Within r²SCAN shifted to the HSE06 gap, Cd₂OS (space group #62) is found to have a RI (long-wavelength limit) of 2.42, a high-frequency dielectric constant of 5.86, a n at 589 nm of 2.59, a long-wavelength Δn of 0.070, a 589 nm birefringence of 0.221 and a direct-transition absorption onset at α = 1 × 10⁴ cm⁻¹ of 1.42 eV. Within r²SCAN shifted to the HSE06 gap, BaLaNpO₆ (space group #163) is found to have a RI (long-wavelength limit) of 1.97, a high-frequency dielectric constant of 3.90, a n at 589 nm of 2.03, a long-wavelength Δn of 0.148, a 589 nm birefringence of 0.163 and an Abbe value of 21.